Mg2PN3 (Cmc21), Mg vacancy by HSE (remark: further charges may be stable) -> E(-1/-2) - E_VBM 1.18 eV, E_CBM - E(-1/-2) 3.88 eV
Ti₂RhIrAs₂ (Pm, monoclinic), Ge-for-As substitution (Ge_{As}), Wyck. 1b, frac. coords. 0.62 0.5 0.38 by r2SCAN with HSE06 band edges -> E(0/-1) - E_VBM 0.02 eV, E_CBM - E(0/-1) 1.71 eV
Ba(NO₃)Cl (Pnma, orthorhombic), Dy-for-Ba substitution (Dy_{Ba}) by r2SCAN with HSE06 band edges (remark: further charges may be stable; 4f levels left out) -> E(+1/-1) - E_VBM 3.60 eV, E_CBM - E(+1/-1) 1.30 eV
hexagonal La₂O₃ (P-3m1, trigonal), C-for-La substitution (C_{La}) by HSE (remark: C_La can rearrange into a lower defect; the host may rearrange around C_La(+3)) -> E(+4/+3) - E_VBM 0.37 eV, E_CBM - E(+4/+3) 4.94 eV
Cu₂InAlSe₄ (I-42m, tetragonal), N-for-Se substitution (N_{Se}) by DD-RSH-CAM -> E(0/-1) - E_VBM 1.02 eV, E_CBM - E(0/-1) 0.68 eV
α-Al₂O₃ (R-3c, rhombohedral), Zn-La pair (Zn_{Al}–La_{Al}) by HSE (remark: La_Al–Zn_Al(+3) may not be converged; the host may rearrange around La_Al–Zn_Al(+2); the host may rearrange around La_Al–Zn_Al(+3)) -> E(+3/+2) - E_VBM 0.04 eV, E_CBM - E(+3/+2) 8.06 eV
MgHg₂CdTe₄ (I-42m, tetragonal), interstitial H atom (Hᵢ) by HSE -> E(+1/0) - E_VBM 1.11 eV, E_CBM - E(+1/0) 0.00 eV
ordered inverse spinel Zn₂SnO₄ (P4₁22, tetragonal), interstitial H atom (Hᵢ) by DD-RSH-CAM -> E(+1/0) - E_VBM 4.78 eV, E_CBM - E(+1/0) 0.03 eV
Ta₂O₅ (Cm, monoclinic), Ti-for-Ta substitution (Ti_{Ta}), on the 2a site, fractional coordinates 0.48, 0, 0.45 by DD-RSH-CAM -> E(-1/-2) - E_VBM 4.53 eV
NaBaP₃O₉ (P2₁2₁2₁, orthorhombic), O monovacancy (V_{O}), on the 4a site, fractional coordinates 0.18, 0.69, 0.13 by r2SCAN with HSE06 band edges (remark: further charges may be stable) -> E(+2/0) - E_VBM 2.61 eV, E_CBM - E(+2/0) 4.84 eV
BaAg₂SnSe₄ (I222, orthorhombic), Ag on the Ba site (Ag_{Ba}) by r2SCAN+rVV10 with HSE06 band edges -> E(0/-1) - E_VBM 0.03 eV, E_CBM - E(0/-1) 0.83 eV
cubic InP (F-43m, cubic), Mo-for-In substitution (Mo_{In}) by r2SCAN+rVV10 with HSE06 band edges -> E(+1/0) - E_VBM 1.03 eV, E_CBM - E(+1/0) 0.39 eV, E(0/-1) - E_VBM 1.39 eV, E_CBM - E(0/-1) 0.02 eV
β-SiC, F-for-C substitution (F_{C}) by DD-RSH-CAM (remark: further charges may be stable) -> E(+3/+2) - E_VBM 1.14 eV, E_CBM - E(+3/+2) 1.31 eV, E(+2/+1) - E_VBM 1.61 eV, E_CBM - E(+2/+1) 0.85 eV, E_CBM - E(+1/0) 0.04 eV
LaAgOTe (P4/nmm), Te on O's site by r2SCAN with HSE06 band edges (remark: further charges may be stable) -> E(+1/0) - E_VBM 0.19 eV, E_CBM - E(+1/0) 2.21 eV, E(0/-2) - E_VBM 2.00 eV, E_CBM - E(0/-2) 0.40 eV
chalcopyrite AgAlS₂ (I-42d, tetragonal), S on the Al site (S_{Al}) by r2SCAN with HSE06 band edges -> E(0/-1) - E_VBM 1.43 eV, E_CBM - E(0/-1) 1.72 eV
CaGe2O5 (Pbam), Cl on O's site, site 4g at 0.16 0.06 0 by HSE (remark: further charges may be stable) -> E(+1/0) - E_VBM 4.83 eV, E_CBM - E(+1/0) 0.04 eV
cubic GaP, Zn-Mg pair (Zn_{Ga}–Mg_{Ga}) by HSE -> E(-1/-2) - E_VBM 0.39 eV, E_CBM - E(-1/-2) 1.85 eV
TlAlGeS₃ (P2₁/m, monoclinic), N-for-S substitution (N_{S}), on the 2e position, fractional coordinates 0.64, 0.25, 0.4 by r2SCAN with HSE06 band edges -> E(0/-1) - E_VBM 0.01 eV, E_CBM - E(0/-1) 1.10 eV
ScGa₃N₄ (Cm, monoclinic), O-for-N substitution (O_{N}), on the 2a site, fractional coordinates 0.56, 0, 0.24 by HSE -> E(+1/0) - E_VBM 3.36 eV, E_CBM - E(+1/0) 0.03 eV
TiSn₇O₁₆ (Immm, orthorhombic), Sn self-interstitial (Snᵢ) by DD-RSH-CAM (remark: further charges may be stable) -> E(+4/+3) - E_VBM 2.84 eV, E_CBM - E(+4/+3) 1.73 eV, E(+1/0) - E_VBM 4.56 eV, E_CBM - E(+1/0) 0.02 eV
Rb2YScTe4 (P2/m), interstitial H by r2SCAN+rVV10 with HSE06 band edges (remark: further charges may be stable) -> E(+1/-1) - E_VBM 0.81 eV, E_CBM - E(+1/-1) 0.95 eV
Hf3ZrO8 (P1), N on O's site, site 1a at 0.81 0.75 0.74 by r2SCAN with HSE06 band edges -> E(+3/+2) - E_VBM 1.02 eV, E_CBM - E(+3/+2) 4.76 eV, E(0/-1) - E_VBM 1.63 eV, E_CBM - E(0/-1) 4.15 eV
La2WO6 (Pmn21), N on O's site, site 2a at 0 0.45 0.54 by HSE -> E(+3/+2) - E_VBM 1.02 eV, E_CBM - E(+3/+2) 3.32 eV
Sr₂GaNbO₆ (I4/m, tetragonal), Nb on the Ga site (Nb_{Ga}) by HSE -> E(+2/+1) - E_VBM 3.81 eV, E_CBM - E(+2/+1) 1.14 eV, E(+1/0) - E_VBM 4.09 eV, E_CBM - E(+1/0) 0.87 eV, E(0/-1) - E_VBM 4.26 eV, E_CBM - E(0/-1) 0.70 eV
baddeleyite-type HfO₂, C-for-O substitution (C_{O}) by r²SCAN -> E(+4/+3) - E_VBM 1.74 eV, E(+3/+1) - E_VBM 2.06 eV, E(+1/-2) - E_VBM 2.19 eV
Zn3InGaO6 (R3m), Li on Zn's site, site 3a at 0 0 0.12 by HSE -> E(+1/0) - E_VBM 0.40 eV, E_CBM - E(+1/0) 2.39 eV, E(0/-1) - E_VBM 0.43 eV, E_CBM - E(0/-1) 2.37 eV
monoclinic ZrO2 (P21/c), Ge on Zr's site next to Sr on Zr's site by PBE0 -> E(-2/-4) - E_VBM 4.62 eV
NaS2 (I-42d), F on S's site, site 16e at 0.03 0.25 0.3 by r2SCAN with HSE06 band edges (remark: further charges may be stable) -> E(0/-1) - E_VBM 1.65 eV, E_CBM - E(0/-1) 1.44 eV
SrZnO₂ (Pnma, orthorhombic), Li-for-Zn substitution (Li_{Zn}) by r2SCAN with HSE06 band edges (remark: further charges may be stable) -> E(0/-1) - E_VBM 0.76 eV, E_CBM - E(0/-1) 3.09 eV
Th3P4-type Hf₃N₄, Nb-for-Hf substitution (Nb_{Hf}) by HSE -> E(+1/0) - E_VBM 1.79 eV, E_CBM - E(+1/0) 0.15 eV
CsAgO (I4/mmm, tetragonal), Sr-for-Ag substitution (Sr_{Ag}) by r2SCAN+rVV10 with HSE06 band edges -> E(+1/0) - E_VBM 2.21 eV, E_CBM - E(+1/0) 0.53 eV
HfV2O7 (Pa-3), interstitial H by r2SCAN with HSE06 band edges -> E(+1/0) - E_VBM 3.34 eV, E_CBM - E(+1/0) 0.80 eV